Calculated properties

We ran r2SCAN on chalcopyrite BeSiN2 and found that its ordinary index of refraction no (E ⊥ c) is 2.068 and its refractive index for light polarized along the c axis is 2.076.
We ran r2SCAN on monoclinic Be1 C1 N2 (Cm) and found that its n for E ∥ (θ = 75° from z, φ = 0° from x) is 1.638, its n for E ∥ (θ = 15° from z, φ = 180° from x) is 2.127 and its refractive index nb (E ∥ b) is 2.247.
We ran r2SCAN on orthorhombic ZnTiO3 (zinc titanium oxide) (Cmc2_1) and found that its n (E ∥ a) is 2.441, its refractive index nb (E ∥ b) is 2.284 and its refractive index for light polarized along the c axis is 2.300.
When Zn2P2S7 (C2) is calculated with r2SCAN, the refractive index nb (E ∥ b) is 2.234, the n for E ∥ (θ = 71° from z, φ = 180° from x) is 2.303 and the n for E ∥ (θ = 19° from z, φ = 0° from x) is 2.376.
We ran r2SCAN on Y3TaO7 (C2221) and found that its n (E ∥ a) is 2.059, its refractive index nb (E ∥ b) is 2.059 and its refractive index for light polarized along the c axis is 2.023.
We ran r2SCAN on GeTa(PO4)3 (R3c) and found that its ordinary index of refraction no (E ⊥ c) is 1.726 and its refractive index for light polarized along the c axis is 1.694.
We ran r2SCAN and r2SCAN+rVV10 on tetragonal CaAg2SnS4 (calcium silver tin sulfide) (I-42m) and found that its ordinary index of refraction no (E ⊥ c) is 2.383 and its refractive index for light polarized along the c axis is 2.391.
We ran r2SCAN on rhombohedral Al1 Cu1 P2 S6 (R3) and found that its ordinary index of refraction no (E ⊥ c) is 2.695 and its refractive index for light polarized along the c axis is 2.064.
We ran r2SCAN and r2SCAN+rVV10 on Ba(NH3)2(BH4)2 (Pnc2) and found that its n (E ∥ a) is 1.573, its refractive index nb (E ∥ b) is 1.582 and its refractive index for light polarized along the c axis is 1.581.
We ran r2SCAN on tetragonal Cd1 Ge2 P4 Zn1 (I-4) and found that its ordinary index of refraction no (E ⊥ c) is 3.272 and its refractive index for light polarized along the c axis is 3.316.
We ran r2SCAN on triclinic LaVN3 (lanthanum vanadium nitride) (P1) and found that its n for E ∥ (θ = 47° from z, φ = −107° from x) is 2.983, its n for E ∥ (θ = 66° from z, φ = 139° from x) is 3.241 and its n for E ∥ (θ = 53° from z, φ = 30° from x) is 3.424.
We ran r2SCAN and r2SCAN+rVV10 on orthorhombic As1 In1 S3 (Cmc2_1) and found that its n (E ∥ a) is 3.420, its refractive index nb (E ∥ b) is 2.558 and its refractive index for light polarized along the c axis is 3.028.